{"compound": "WSc6O12", "space_group": "No. 148", "system": "Mn_Sc", "method": "r2SCAN with HSE06 band edges", "remark": "further charges may be stable", "zero phonon line (electron capture at charge +1) [eV]": 2.57, "relaxation energy (electron capture at charge +1) [eV]": 1.31, "mean phonon energy (electron capture at charge +1) [meV]": 62, "lower bound on the Huang Rhys factor (electron capture at charge +1)": 21.2, "classical barrier to nonradiative capture (electron capture at charge +1) [eV]": 0.30, "emission peak if radiative (electron capture at charge +1) [eV]": 1.26}
{"compound": "melt-quenched amorphous Ti0.89Si0.11O2", "method": "r2SCAN+rVV10", "remark": "a learned potential made the glass", "density [g/cm³]": 3.68}
{"compound": "Ga2GeO5", "space_group": "No. 58", "method": "r²SCAN", "formation energy [eV/atom]": -1.97}
{"compound": "ScAc3P2N6", "space_group": "No. 164", "method": "r2SCAN shifted to the HSE06 gap", "refractive index at 589 nm (across c)": 2.98, "refractive index at 589 nm (along c)": 2.95}